First-principles data

formula & space group & case & method & remark & formation energy [eV] \\
\hline
Ba2ZnS3 & Pnma & neutral S vacancy (site 2 of 3), 48-atom cell, from the pure elements & r2SCAN & - & 3.99 \\
AlTa4C3 & P63/mmc & neutral point defect V_Al, Al-rich & r2SCAN & - & 1.91 \\
Ga7As5Sb2 & Cm & neutral As-on-Ga antisite (site 2 of 7), 42-atom cell, from the pure elements & r2SCAN & - & 2.25 \\
Pt2Cu5Zn & Pbam & neutral Zn-on-Pt antisite, 32-atom cell, from the pure elements & HSE06 & doubtful: it includes the strain energy of another functional's geometry & 0.86 \\
Sc4GeTe4 & C2/m & neutral point defect V_Te, Te-rich & r2SCAN & - & 2.97 \\
Cu4AgCo & P4mm & neutral point defect Ag_Co, 54-atom cell, from the pure elements & r2SCAN & - & -0.01 \\
Na4Si23 & Pm-3n & neutral Na vacancy, site 2a at 0 0 0, Na-rich & r2SCAN & - & 0.49 \\
CuLaO3 & P21/c & neutral point defect V_La, 40-atom cell, from the pure elements & r2SCAN+D4 & - & 13.03 \\
Sr3Ga3Ge2TaO14 & P321 & neutral point defect V_O (next to 1 Ga and 1 Ge), 46-atom cell, from the pure elements & PBEsol & doubtful: the cell isn't fully relaxed & 3.79 \\
Cs2MgCrH6 & P-3m1 & neutral Cs vacancy, 30-atom cell, from the pure elements & PET-OMat-S (machine-learned potential) & - & 0.30 \\
SrCu2GeS4 & P3221 & neutral Sr interstitial, 24-atom cell, from the pure elements & LDA & - & -1.36 \\
Ga2Ta4N & Pbam & neutral point defect V_N, 28-atom cell, from the pure elements & PBEsol & - & 3.94 \\